| Crystal | Space group | Functional | Result |
|---|---|---|---|
| monoclinic Ta₂GeP | Pc | HSE | unit-cell volume (Z = 2) 132.5 Å³ |
| hexagonal PtZn₃Nd₄Ba₄O₁₅ | P6₃mc | r²SCAN | cell volume 812.7 Å³; number of atoms in the cell 54 |